First-principles data

Within r2SCAN, CdMg2Se2Te (space group Cmc2_1) is found to have a formation energy of -1.12 eV per atom.

CaTi2O4 (space group Cmcm) (+1% biaxial strain parallel to (001), zero out-of-plane strain) was studied in PET-MAD-S 1.6 (machine-learned potential), where its total energy per atom referenced to zero strain equals 2.607 meV/atom and its average in-plane stress (tensile positive) equals 3.845 GPa.

Within r2SCAN, CsPuO4 (space group P21/c) is found to have a distance to the convex hull of 0.0 meV/atom, a cohesive energy E_c of 4.97 eV per atom, a density of 6.60 g cm⁻³ and a SOC-corrected formation energy of -2.495 eV per atom.

Within r²SCAN+U+rVV10, Rb3FeCl5 (space group I422) is found to have a mean atomic volume of 29.6 Å³/atom.

Within r2SCAN, a scandium atom occupying a niobium lattice site (Sc_Nb) in Ta2NbMo5 (space group I4/mmm) (1 of 4 replaced) is found to have a substitutional energy of 1.18 eV.

ordered Sn0.25Ge0.125Si0.625 (space group P3m1) (+0.8% (0001) biaxial strain) was studied in HSE06, where its mean atomic volume equals 24.1 Å³/atom.

Within HSE06, on the structure from r²SCAN+rVV10, of the electrons alone, at long wavelengths, scandium oxide bromide (ScOBr) (space group Pnma) is found to have an index of refraction calculated with HSE06 of 1.859 and an optical birefringence from the HSE06 hybrid functional of 0.222.

BaAg2SnSe2S2 (space group C2) was studied in r²SCAN+SOC (remark: The undoped crystal's own electrons and holes change the coefficient by 10 μV/K or more up to 10¹⁸ per cm³ at 900 K, and the second set's often at heavier doping and lower temperature too. Those values hang on the gap, and on giving electrons and holes the same relaxation time. r2SCAN usually makes a gap too narrow. HSE06 gives these bands a gap of 1.10 eV), where its intrinsic carrier density at 300 K equals 6.1e+13 cm^-3, its intrinsic carrier density at 600 K equals 5.6e+16 cm^-3 and its intrinsic carrier density at 900 K equals 7.8e+17 cm^-3.

Within PET-MAD-S 1.6 (machine-learned potential), a neutral Te-on-Sn antisite (next to 6 Te) in HfSnS2Te2 (space group P3m1) (36-atom cell, from the pure elements) (remark: doubtful: it includes the strain energy of another functional's geometry) is found to have a defect formation enthalpy ΔH_f of 1.13 eV.

Within r²SCAN+rVV10 with HSE06 band edges, the cubic CaO(100)/olivine-type Ca2GeO4(100) heterojunction is found to have a valence band offset E_v(CaO) − E_v(Ca2GeO4) of 1.05 eV and a conduction band offset E_c(CaO) − E_c(Ca2GeO4) of 0.91 eV.

Cu3V4S8 (space group Cm) was studied in r2SCAN, where its electronic density of states at the Fermi level N(E_F) equals 0.21 per eV per atom.

MnNiCuZn (space group F-43m) was studied in r²SCAN+SOC, where its m_orb(Mn) for M ∥ a equals 0.009 μ_B, its m_orb(Ni) for M ∥ a equals 0.028 μ_B and its m_orb(Cu) for M ∥ a equals 0.006 μ_B.

MgSnTeO6 (space group P321) (300 K) was studied in r2SCAN, where its frequency at 50% cumulative lattice thermal conductivity for 100 nm grains equals 76 cm^-1 and its frequency at 90% cumulative lattice thermal conductivity for 100 nm grains equals 173 cm^-1.

C3H4AgN3 (space group Pna2_1) was studied in HSE06, where its computed smallest valence-to-conduction band separation at the same k-point equals 5.31 eV, its computed electronic band gap E_g with SOC included equals 5.20 eV and its computed smallest direct gap including spin–orbit coupling (SOC) equals 5.20 eV.

K3Ce3PuO8 (space group R-3m) was studied in r²SCAN+U, where its distance to the convex hull equals 40 meV/atom and its density equals 5.30 g cm⁻³.

La3Pd4Sn7 (space group C2/m) was studied in r2SCAN, where its Sn 5s electron count per atom (filled states) equals 1.4, its normalized first moment of the occupied Sn 5s projected density of states about E_F equals -7.43 eV, its Sn 5p electron count per atom (filled states) equals 2.6 and its normalized first moment of the occupied Sn 5p projected density of states about E_F equals -2.89 eV.

Within rev-vdW-DF2, neutral interstitial lithium (Li_i) in ordered WS0.5Se1.5 (space group Imm2) (24-atom supercell, elemental reference states) (remark: doubtful: it includes the strain energy of another functional's geometry) is found to have a defect formation enthalpy ΔH_f of -0.20 eV.

Within r²SCAN+U, Ba3MnHf2O9 (space group P-3m1) (300 K) is found to have a lattice contribution to the thermal conductivity along a within one grain of size 100 nm of 5.0 W m⁻¹ K⁻¹, a grain-interior phonon thermal conductivity parallel to b at 100 nm grain size of 5.0 W m⁻¹ K⁻¹ and a lattice thermal conductivity along the c axis within a single 100 nm grain of 4.8 W m⁻¹ K⁻¹.

Nb4CoSi (space group P4/mcc) was studied in r2SCAN, where its temperature coefficient of resistivity at 300 K equals 0.37 % per K, its electrical resistivity at 77 K equals 14 μΩ cm, its resistivity of a 8 nm nanowire along the most favorable of the three axes at 300 K equals 92 μΩ cm, its electronic mean free path λ at T = 300 K weighted by contribution to the current equals 1.8 nm, its Drude scattering time τ at 300 K equals 6.3 fs and its Wiedemann–Franz estimate of κ_e at T = 300 K equals 7.1 W m⁻¹ K⁻¹.

Within optB86b-vdW, IrO2 (space group P42/mnm) is found to have a formation energy of -0.95 eV per atom. Experimentally, IrO2 (P42/mnm) has a formation enthalpy of -240.2 kJ/mol.

LaNiGaSi (space group Cmcm) was studied in PBEsol+DMFT, where its largest local d moment surviving at long times in the paramagnet equals 0.042 μ_B, its max. d-shell μ_inst equals 1.004 μ_B and its quasiparticle mass renormalisation equals 1.066.

Ca3Ag2Zn4 (space group C2/m) was studied in r2SCAN, where its width of the energy range where the principal components of Re ε differ in sign equals 0.00 eV and its average imaginary part of the interband relative permittivity (800–2500 nm) equals 39.

Within r²SCAN+rVV10, Sn3Se2S2 (space group C2/m) is found to have a phonon cutoff frequency of 309 cm^-1, a zone-center wavenumber ν_LO of the highest longitudinal mode of 309 cm^-1, an average phonon wavenumber of 139 cm^-1, a Debye characteristic temperature from the first moment of the phonon spectrum of 266 K, a largest phonon DOS gap of 0 cm^-1 and a ZPE of 25.8 meV/atom.

Within r²SCAN+D3(BJ), C5H8NO3PS (space group P2_1/c) is found to have a minimum optical phonon frequency ω_min at the Γ point (imaginary modes negative) of 51.29 cm^-1.